compound; symmetry; system; functional; remark; result
amorphous Ta57Nb25Ti18 oxide; -; -; r2SCAN with HSE06's shift; a learned potential made the glass; "theoretical optical band gap (Tauc) 4.289 eV; index of refraction at 633 nm 2.172"
tetragonal Zr4IrPt(101) surface; P4/mcc, #124; 4.2 Å slab; DFT-r2SCAN; -; surface energy per unit area 1.79 J m-2
triclinic Ge3Si13; P1, #1; H_{i}, at the defect's most favorable μ limit; r2SCAN with HSE06 band edges; -; "formation energy E_f of the defect with charge +1 for a Fermi level at the top of the valence band 1.57 eV; formation energy E_f of the defect with charge 0 for a Fermi level at the top of the valence band 2.46 eV; formation energy E_f of the defect with charge -1 for a Fermi level at the top of the valence band 2.94 eV"
rhombohedral RbBiTeSe; R3m, #160; -; r2SCAN+rVV10 shifted to the HSE06 gap; -; "n_o(589 nm) 4.43; index of refraction for c-polarized light (589 nm) 3.45"
rhombohedral KLiLu2O4; R3m, #160; compare: mixture; LDA against the same mixture relaxed again; -; LDA decomposition energy (compound minus competing-phase mixture) 43 meV/atom
monoclinic MgBeS2; Cm, #8; -; DFT-r2SCAN; -; elastic constant C46 10.1 GPa
Sc5Si3 on Si(001), with segregated Ga; -; -; DFT-r2SCAN; -; interface energy E_int 0.74 J m-2
monoclinic C4H6O2N2; P2_1/c, #14; -; r2SCAN+rVV10; -; "elastic constant C44 9.0 GPa; elastic constant C55 23.4 GPa; elastic constant C66 7.0 GPa; elastic constant C15 7.4 GPa; elastic constant C25 -0.4 GPa; elastic constant C35 25.6 GPa"